At the r2SCAN+rVV10 level, Mg6Ni3CdZn2Sb3Te6 (space group P3m1, trigonal) shows a unit cell volume (Z = 1) of 471.0 Å³.
According to DFT (PBE), wurtzite aluminum antimonide (space group P63mc, hexagonal) has a unit cell volume of 121.0 Å³ and a number of atoms in the cell of 4.
According to r2SCAN meta-GGA, ZrTi3N4 (space group Pm-3m, cubic) has a unit cell volume of 82.30 Å³, a number of atoms in the cell of 8 and a volume per atom of 10.29 Å³.
At the HSE06 hybrid DFT level, MgPb6S7 (space group C2/m) shows a unit cell volume (28 atoms) of 716.9 Å³.
At the rigid-ion Morse (force field) level, Mg4SnSiO8 (space group F-43m, cubic) shows a unit cell volume of 603.1 Å³ and a number of formula units Z of 4.
At the r2SCAN meta-GGA level, Pd4Cu7Au (space group P-3m1, trigonal) shows a unit cell volume of 158.2 Å³, a number of atoms in the cell of 12 and a volume per atom of 13.18 Å³.
At the DFT (PBEsol) level, vacancy-ordered double perovskite cesium hexachloroplatinate shows a unit cell volume (Z = 4) of 1055 Å³.
According to r2SCAN meta-GGA, In3As2Sb (space group Cmc21, orthorhombic) has a unit cell volume of 735.3 Å³ and a number of formula units Z of 4.